DFT results

DFT-HSE06 run on BiBrCl4 (space group C2/c) finished: calculated min. direct gap = 3.54 eV, calculated SOC-corrected band gap = 2.87 eV, calculated direct gap Eg,dir with spin-orbit coupling included = 2.87 eV